DFT results

According to PBE, ordered LiTa0.5Nb0.5O3 [R3] has a volume of the unit cell (hexagonal axes) of 325.5 Å³ and a number of atoms in the cell of 30.
According to r²SCAN+rVV10, FrAuH2 [R-3m] has a conventional cell volume (hexagonal axes, Z = 3) of 277.3 Å³.
At the r²SCAN level, KNaThF6 [P3] shows a unit cell volume of 130.4 Å³ and a number of formula units Z of 1.
According to r²SCAN, TlNbO4 [C2/c] has a volume of the unit cell of 298.6 Å³ and a number of atoms in the cell of 24.
According to r²SCAN, YMoN3 [C2/c] has a unit cell volume of 596.0 Å³, a number of formula units Z of 8 and a volume per atom of 14.90 Å³.
According to r²SCAN+rVV10, NbSn3Se8 [P3m1] has a unit cell volume of 305.8 Å³ and a number of formula units Z of 1.
According to SevenNet-l3i5 (machine-learned potential), TiSiO4 [C2] has a cell volume V (24 atoms) of 459.0 Å³.
According to AM05, Mg4SnS4Te [R3m] has a cell volume (hexagonal axes) of 620.3 Å³, a number of formula units Z of 3 and a volume per atom of 20.68 Å³.
At the r²SCAN level, GaAlN2 [R-3m] shows a volume of the conventional unit cell (hexagonal axes) of 105.9 Å³, a number of formula units Z of 3 and a volume per atom of 8.823 Å³.
At the r²SCAN level, CsAu3Se2 [P-3m1] shows a volume of the unit cell of 189.1 Å³ and a number of atoms in the cell of 6.
According to r²SCAN+rVV10, xenotime HoPO4 has a unit cell volume of 279.6 Å³ and a number of formula units Z of 4.
According to r²SCAN, In31RuO32 [I4mm] has a volume of the unit cell of 2316 Å³ and a number of atoms in the cell of 128.
At the r²SCAN level, NiRh2Se4 [C2/m] shows a unit cell volume of 257.6 Å³ and a number of formula units Z of 2.
At the GFN1-xTB (tight binding) level, Bi3SbSe3Te3 [Cm] shows a unit cell volume of 556.4 Å³ and a number of formula units Z of 2.
At the PBE+D3(BJ) level, CrS3 [Ama2] shows a unit-cell volume (16 atoms) of 366.8 Å³.
At the PBEsol level, TiCuFeAl [F-43m] shows a conventional cell volume (Z = 4) of 200.9 Å³.
At the PBE+D3 level, Mg6S4TeSe [R3] shows a conventional cell volume (hexagonal axes, Z = 3) of 902.6 Å³.
According to r²SCAN, Mn2FeB2 [P4/mbm] has a volume of the conventional unit cell of 89.30 Å³, a number of formula units Z of 2 and a volume per atom of 8.930 Å³.
At the r²SCAN level, H4NF [P-43m] shows a conventional cell volume (6 atoms) of 34.67 Å³.
According to r²SCAN, CuAlTeS [Cc] has a cell volume V of 358.7 Å³ and a number of atoms in the cell of 16.
According to r²SCAN, HfTa2N3 [P2/m] has a volume of the conventional unit cell of 131.2 Å³, a number of formula units Z of 2 and a volume per atom of 10.93 Å³.
At the r²SCAN level, Li2Ni6IrH9 [P-31m] shows a unit cell volume (Z = 1) of 119.3 Å³.
At the r²SCAN level, KBa3Ta4O12 [Im-3m] shows a volume of the unit cell (40 atoms) of 538.8 Å³ and a volume per atom of 13.47 Å³.
According to r²SCAN+rVV10, NbS2Cl2 [C2/m] has a volume of the conventional unit cell (20 atoms) of 433.0 Å³.